Computed values

When Pt5Al7 (Amm2) (on the lattice of Ag5Al7) is calculated with HSE06 hybrid DFT, the computed E<sub>g</sub> is 0.00 eV.